SrBi5O9 [P1] by r2SCAN+rVV10 and HSE06 → high-frequency dielectric constant 5.68, index of refraction (n) 2.38, birefringence 0.374, electronic zero-frequency reflectivity R(0) 0.167, electronic polarizability 37.0 Å³ per formula unit, highest LO frequency of the IR-active modes 673 cm-1